MnFe5Ni2 in P4/mmm was studied in r2SCAN (remark: another spin order may be lower), where its magnetic moment equals 19.39 μB per formula unit.
Within RPBE, FeNi in No. 66 (remark: another spin order may be lower) is found to have a magnetic moment of 3.31 μB per formula unit.
Within r2SCAN, MgGa2GeP4 in I-4 is found to have a total magnetic moment per formula unit of 0.00 μB.
ZnSi3As2 in No. 164 was studied in r2SCAN+rVV10, where its magnetic moment equals 0.00 μB/formula unit.
ReMnCa3S7 in No. 107 was studied in PBEsol (remark: doubtful; another spin order may be lower), where its total magnetization equals 3.56 μB per formula unit.
SnRhNb6 in No. 200 was studied in PBE, where its total magnetic moment per formula unit equals 0.00 Bohr magnetons.
Ag5KSe in No. 147 was studied in r2SCAN+rVV10, where its net magnetic moment equals 0.00 μB/formula unit.
Within r2SCAN, Bi2Th3O7Se2 in P-3m1 is found to have a magnetic moment of 0.00 μB/formula unit.
Within r2SCAN, Li2O (lithia) in No. 147 is found to have a net magnetic moment of 0.00 μB per formula unit.
Within r2SCAN, SrNi2Ir in R3m is found to have a total magnetic moment per formula unit of 0.83 Bohr magnetons.
MoPO4F in No. 15 was studied in WC (remark: another spin order may be lower), where its net magnetic moment equals 2.00 μB/formula unit.
CuLaAsH in No. 156 was studied in r2SCAN, where its magnetic moment equals 0.00 μB per formula unit.
Within HSE06, CuFeN in No. 129 (remark: another spin order may be lower) is found to have a net magnetic moment of 4.22 μB per formula unit.
Within r2SCAN+rVV10, BiZnBaAs in No. 139 is found to have a magnetic moment of 0.00 μB per formula unit.
AuCuBaO4 in No. 12 was studied in r2SCAN, where its magnetic moment equals 0.00 μB per formula unit.
ZnTb2S4 in No. 62 was studied in r2SCAN (remark: 4f moments left out), where its total magnetic moment equals 0.00 μB/formula unit.
Within r2SCAN, Cs5SbTe4O4F26 in No. 1 is found to have a total magnetic moment of 0.00 μB per formula unit.
Within PBEsol, SmCuO2 in R-3m (remark: other calculations of this phase find no net moment) is found to have a total magnetic moment per formula unit of 5.0 Bohr magnetons.
RuLa2N3 in No. 15 was studied in r2SCAN+rVV10, where its magnetic moment equals 0.00 μB per formula unit.
Within r2SCAN, RuNaF6 in No. 148 is found to have a net magnetic moment of 0.00 μB/formula unit.
PtNi4 in I4/mmm was studied in TASK (remark: another spin order may be lower), where its total spin moment equals 3.32 μB/formula unit.
Fe3Ir4Si in I4/mmm was studied in OFR2, where its magnetic moment equals 0.00 μB/formula unit.
BeZn2CdS4 in No. 31 was studied in r2SCAN, where its net moment per formula unit equals 0.00 μB.
VFe in Pm-3m was studied in PBEsol, where its total magnetic moment per formula unit equals 0.78 μB.